- HoPdTl (Fe2P type, P-62m, 9 atoms per cell): volume of the unit cell (lab-measured) 192.5 Å³, or 21.38 Å³ per atom